1. TaV3Pd4 (space group Pmm2): r2SCAN ΔHf -0.24 eV/atom
2. MnTeSe4 (space group C2/m): r2SCAN+rVV10 electric field gradient Vzz at Mn 0.73 ×10²¹ V/m², ηQ(Mn) 0.41, magnitude of CQ(Mn) 5.84 MHz, maximum manganese nuclear quadrupole resonance (NQR) frequency 1.70 MHz, electric field gradient Vzz at Te 6.40 ×10²¹ V/m², ηQ(Te) 0.16
3. Mg2TaNb2O8 (space group P-1): r2SCAN C44 94.6 GPa, C55 84.1 GPa, C66 96.2 GPa, C14 -15.2 GPa, C15 -12.8 GPa, C16 -4.8 GPa
4. Fm-3m Pt(100) on I41/amd ZrSiO4(110): r2SCAN+rVV10 with HSE06 band edges (remark: this method failed a lab check: a barrier's change between two metals on one substrate) n-type Schottky barrier 2.33 eV, p-type Schottky barrier 4.16 eV